{"compound": "rhombohedral ordered GaP0.25As0.5Sb0.25", "space_group": "#160", "method": "GFN1-xTB (tight binding)", "cell volume (hexagonal axes) [Å³]": 595.7, "number of atoms in the cell": 24}
{"compound": "millerite (NiS)", "space_group": "R3m", "method": "r²SCAN", "cell volume (hexagonal axes) [Å³]": 244.9, "number of atoms in the cell": 18}
{"compound": "monoclinic Ba2GeP2", "space_group": "#14", "method": "r²SCAN", "cell volume (20 atoms) [Å³]": 599.4}
{"compound": "cation-ordered orthorhombic ZnTiN2", "method": "GGA-PBE", "cell volume (Z = 4) [Å³]": 195.8}
{"compound": "kesterite-type Cu2ZnSnS4", "method": "r²SCAN", "cell volume [Å³]": 317.0, "number of formula units Z": 2}
{"compound": "Li3B2O4F", "space_group": "P21", "method": "r²SCAN", "cell volume [Å³]": 187.8, "number of atoms in the cell": 20}
{"compound": "tetragonal ZnSb2", "space_group": "#96", "method": "r²SCAN+rVV10", "cell volume [Å³]": 321.0, "number of formula units Z": 4}
{"compound": "orthorhombic CoBiSe", "space_group": "#31", "method": "r²SCAN", "cell volume (6 atoms) [Å³]": 118.9}
{"compound": "monoclinic Ag2HgO2", "space_group": "#12", "method": "r²SCAN+rVV10", "cell volume (10 atoms) [Å³]": 170.7}
{"compound": "triclinic Cs3Ga2(NH3)(NH2)F8", "space_group": "#1", "method": "HSE", "cell volume [Å³]": 337.4, "number of atoms in the cell": 20, "volume per atom [Å³]": 16.87}
{"compound": "orthorhombic SrSiN2", "space_group": "#64", "method": "r²SCAN", "cell volume [Å³]": 439.0, "number of formula units Z": 8, "volume per atom [Å³]": 13.72}
{"compound": "orthorhombic Nb3Mo13", "space_group": "#38", "method": "GGA-PBEsol", "cell volume (Z = 2) [Å³]": 502.0}